r2SCAN+rVV10 predicts that TlScSn2Br8 (space group P-1) has a calculated least direct gap of 2.78 eV and a calculated band gap with spin-orbit coupling of 2.52 eV.
r2SCAN + SOC gives Ag$_{2}$CdGeTe$_{2}$Se$_{2}$ (space group Fmm2, #42) (remark: The undoped crystal's own electrons and holes change the coefficient by 10 μV/K or more up to 10¹⁹ per cm³ at 300 K, up to 10²⁰ at 600 K and up to 10²⁰ at 900 K, and the second set's often at heavier doping and lower temperature too. Those values, of which some even have their sign reversed, hang on the gap, and on giving electrons and holes the same relaxation time. r2SCAN usually makes a gap too narrow. HSE06 gives these bands a gap of 0.41 eV) a undoped Seebeck coefficient (300 K) of -38 μV/K, a undoped Seebeck coefficient (600 K) of -36 μV/K and a undoped Seebeck coefficient (900 K) of -40 μV/K.